Simulation summary

According to r2SCAN+rVV10, TeO3(11-20) (R-3c, No. 167) has a surface semilocal ionisation energy of 10.35 eV and a surface semilocal electron affinity of 8.28 eV.
According to r2SCAN+rVV10, the (201) surface of TiV2O4 (Cmmm) has a surface semilocal ionisation energy of 3.17 eV and a surface semilocal electron affinity of 2.74 eV.
At the r2SCAN level, Ba2BiSbO6(01-12) (R-3, No. 148) shows a surface semilocal ionisation energy of 3.91 eV and a surface semilocal electron affinity of 1.58 eV.
According to r2SCAN, the (010) surface of AlGe2AsO8 (Cmmm) (remark: about 0.5 eV more on a face of like energy) has a surface semilocal ionisation energy of 8.23 eV and a surface semilocal electron affinity of 5.86 eV.
At the r2SCAN+rVV10 level, the (0001) surface of LiTlBaMgMoO4(PO4)2 (P-3) shows a surface semilocal ionisation energy of 9.42 eV and a surface semilocal electron affinity of 6.19 eV.
At the r2SCAN+rVV10 level, the (0001) surface of K7AsS2 (P63/mmc) shows a surface semilocal ionisation energy of 1.85 eV and a surface semilocal electron affinity of 1.22 eV.